Simulation summary

Crystal; Space group; Method; Remark; Result
MoIrK2O6; P4/mmm; AM05; another spin order may be lower; net moment 0.78 μB/formula unit
WAl31O48; R3; r2SCAN meta-GGA; the magnetic order is undecided; total magnetic moment 3.00 μB/formula unit
VGaMgO4; P41; r²SCAN+U; -; magnetic moment 0.00 μB per formula unit
FeBiCaO4; Pca21; r²SCAN+U; -; total spin moment per formula unit 0.00 μB
ZnNa6Ge2; C2/m; r2SCAN meta-GGA; -; net moment per formula unit 0.00 μB
AuNi3Si6; R-3m; r2SCAN meta-GGA; -; total magnetic moment 0.00 μB per formula unit
FeBi2SnO6; Cm; r2SCAN meta-GGA; not the ground state; net magnetic moment 4.02 μB per formula unit
CsAgTe; Pmma; r²SCAN+rVV10; -; net magnetisation 0.00 μB per formula unit
Hg2CuTi-type GaCoMn2; -; DFT (PBEsol); doubtful; total spin moment 2.02 μB/formula unit
PtZnO3; R-3; vdW-DF-cx; -; net magnetic moment 0.00 μB/formula unit
Co4Pd3Mn2; C2/m; DFT (PBEsol); another spin order may be lower; magnetic moment 14.70 μB per formula unit
Ta3FePt; Cmme; vdW-DF2; another spin order may be lower; total magnetic moment 1.73 μB/formula unit
B33 TiNi; Cmcm; r2SCAN meta-GGA; -; magnetic moment 0.00 μB per formula unit
Co2RuSn; Fm-3m; r²SCAN+rVV10; -; total spin moment 5.02 μB/formula unit
MgSn2Bi2; Cmc21; r2SCAN meta-GGA; -; magnetic moment per formula unit 0.00 μB
Cu12Si3S8; Fm-3m; HSE06 hybrid DFT; -; magnetic moment 0.00 μB per formula unit